Calculated properties

According to AM05, strontianite (SrCO₃) has a conventional cell volume of 260.4 Å³ and a number of formula units Z of 4.
According to EAM (force field), Ti3Co2Cu2 in I4/mmm has a volume of the unit cell (14 atoms) of 196.4 Å³.
At the optB88-vdW level, L12 Pd3Sn in Pm-3m shows a unit cell volume of 65.73 Å³ and a number of formula units Z of 1.
According to DFT (PBE), Ti₂SrBaO₆ in P4/mmm has a volume of the unit cell (10 atoms) of 125.9 Å³.
According to r2SCAN meta-GGA, Sn₃CoV₁₂ in Pmmm has a unit-cell volume (Z = 1) of 234.4 Å³.
At the DFT (PBEsol) level, Mg3HgS4 in Cmmm shows a unit cell volume (16 atoms) of 293.5 Å³.
According to r2SCAN meta-GGA, PaPt5 in F-43m has a conventional cell volume (Z = 4) of 416.6 Å³.
At the DFT (PBEsol) level, Co₃Y in R3̄m shows a unit cell volume (hexagonal axes) of 500.2 Å³ and a number of atoms in the cell of 36.
According to DFT (PBEsol), GeSnO₃ in Pm3̄m has a unit cell volume of 64.67 Å³ and a number of atoms in the cell of 5.
According to r2SCAN meta-GGA, Mn9Pt2B8 in I-4m2 has a cell volume V of 364.0 Å³ and a number of formula units Z of 2.
According to DFT (PBEsol), In3GaAlAs5 in R3m has a conventional cell volume (hexagonal axes) of 779.0 Å³ and a number of formula units Z of 3.
At the DFT (PBEsol) level, GaAl₂Fe₉ in C2/c shows a unit cell volume of 545.0 Å³ and a number of formula units Z of 4.
At the MACE-MPA-0 (machine-learned potential) level, In₃Ag₂LiO₆ in C2/m shows a unit cell volume of 365.1 Å³ and a number of formula units Z of 2.
At the r²SCAN+U+rVV10 level, CsBe2VCl8 in R-3 shows a unit-cell volume (hexagonal axes) of 837.7 Å³ and a number of atoms in the cell of 36.
At the HSE06 hybrid DFT level, Cd₂YCa in Fm3̄m shows a volume of the conventional unit cell of 434.0 Å³ and a number of formula units Z of 4.
According to r2SCAN meta-GGA, Al₂₆ZrB₅₄ in P6/mmm has a volume of the unit cell of 692.6 Å³ and a number of formula units Z of 1.